First-principles data

| formula | space group | method | result |
|---|---|---|---|
| Ga₂Al₃AsSb₄ | Cm, monoclinic | HSE06 hybrid DFT | unit cell volume (20 atoms) 557.7 Å³ |
| BaBe2(BO3)2 | C2/c | r2SCAN meta-GGA | unit cell volume 483.1 Å³; number of formula units Z 4 |
| Lu₂MgCu₂Zn | Cmcm, orthorhombic | r2SCAN meta-GGA | unit cell volume 435.8 Å³; number of formula units Z 4 |
| CaZnSn | P6₃/mmc, hexagonal | HSE06 hybrid DFT | unit cell volume 152.6 Å³; number of atoms in the cell 6 |
| Sc₂HfO | P6₃/mmc, hexagonal | DFT (PBEsol) | unit cell volume (Z = 2) 132.5 Å³ |
| TiAu₂ | I4/mmm, tetragonal | SCAN | unit cell volume (6 atoms) 98.52 Å³; volume per atom 16.42 Å³ |
| CsMg4SbBi2 | P4/mmm | mBEEF | unit cell volume (Z = 1) 267.6 Å³; volume per atom 33.46 Å³ |
| K₂ZnSn₂Se₆ | P4/ncc, tetragonal | DFT (PBEsol) | unit cell volume (44 atoms) 1295 Å³ |